Simulation summary

crystal  space group  functional  result
tetragonal Sr2BaGa  P4mm  HSE06  unit cell volume (4 atoms) 179.4 Å³; volume per atom 44.84 Å³
Sn2CdTeS2  Cmcm  HSE06  volume of the conventional unit cell (Z = 4) 643.9 Å³
aragonite-type PbCO3  -  PET-OMATPES (a learned potential that was trained on r2SCAN), at its own relaxed structure and not DFT's  unit cell volume 268.2 Å³; number of atoms in the cell 20
rhombohedral Y2LuScO6  R3  MACE-MPA-0 (machine-learned potential)  unit cell volume (hexagonal axes, Z = 3) 411.9 Å³
tetragonal SiO2  I4_1/amd  SCAN  unit-cell volume 102.1 Å³; number of formula units Z 4; volume per atom 8.508 Å³
tetragonal Ca2TiSnO6  P4/mmm  rigid-ion Morse (force field)  cell volume V (Z = 1) 121.9 Å³
MgCu2-type ScNi2  -  r2SCANh  cell volume (24 atoms) 320.4 Å³; volume per atom 13.35 Å³
monoclinic Mg5B3O9F  Cm  r²SCAN  conventional cell volume 348.6 Å³; number of formula units Z 2
tetragonal W2Fe6SiGe3  I4mm  PBEsol  cell volume 280.5 Å³; number of formula units Z 2
trigonal CdZnSe2  P3m1  LDA  unit-cell volume 98.26 Å³; number of atoms in the cell 4
orthorhombic InCrF6  Imma  r2SCAN+U  volume of the unit cell 603.2 Å³; number of atoms in the cell 32
GaIBr2Cl2  P2/c  rev-vdW-DF2  cell volume V (12 atoms) 404.5 Å³
hexagonal Hf3Rh2CoAl3  P-62m  PBEsol  unit cell volume 145.4 Å³; number of formula units Z 1
orthorhombic BeSiN2  Pca2_1  r²SCAN  volume of the conventional unit cell 266.6 Å³; number of atoms in the cell 32; volume per atom 8.330 Å³
Ni5Au7AgIn3  Amm2  PBEsol  cell volume V 499.6 Å³; number of atoms in the cell 32
Na3OsO4  Cmmm  r²SCAN  volume of the unit cell 184.6 Å³; number of atoms in the cell 16
orthorhombic MgCo2AsP  Fmm2  LDA  unit cell volume 265.4 Å³; number of atoms in the cell 20
monoclinic Mg2HfTaN4  P2/m  r²SCAN  volume of the conventional unit cell (8 atoms) 86.04 Å³
orthorhombic NaNi2CoO4  Cmmm  r2SCAN+U+rVV10  cell volume (Z = 2) 145.0 Å³; volume per atom 9.060 Å³
orthorhombic CoTi6N4  Cmcm  r2SCAN+rVV10  cell volume V 475.2 Å³; number of formula units Z 4
monoclinic Ba2Zn3F10  C2/m  r²SCAN  unit cell volume 817.2 Å³; number of atoms in the cell 60; volume per atom 13.62 Å³
CdI2-type HfSe2  -  rev-vdW-DF2  volume of the conventional unit cell (Z = 1) 74.64 Å³
orthorhombic Li7Rh2Ga  Imma  PBE  conventional cell volume (Z = 4) 581.6 Å³
monoclinic SnPb4SSe4  C2/m  PET-OMat-S (machine-learned potential)  unit-cell volume 579.7 Å³; number of atoms in the cell 20
tetragonal CeMnInCl6  P4_2nm  r2SCAN+U  unit cell volume (Z = 2) 549.2 Å³
tetragonal Hg4TeSe2S  P-42m  Stillinger-Weber (force field)  unit-cell volume (8 atoms) 229.2 Å³; volume per atom 28.65 Å³
MgSn2F6  Pnnm  PBE  unit-cell volume 382.1 Å³; number of formula units Z 2
orthorhombic DyEuOsB2  Pnma  PBE+U  unit cell volume (Z = 4) 387.8 Å³
LaY3O6  P3m1  PBEsol  unit-cell volume 139.4 Å³; number of formula units Z 1; volume per atom 13.94 Å³
monoclinic Ba2Al4AsP3  P2_1  PET-OMat-S (machine-learned potential)  unit cell volume 504.0 Å³; number of atoms in the cell 20; volume per atom 25.20 Å³
cubic Li7Ni9Sb8  Fm-3m  PBE  volume of the conventional unit cell 1544 Å³; number of formula units Z 4
hexagonal MnFeSi  P-62m  PBEsol  conventional cell volume (Z = 3) 103.1 Å³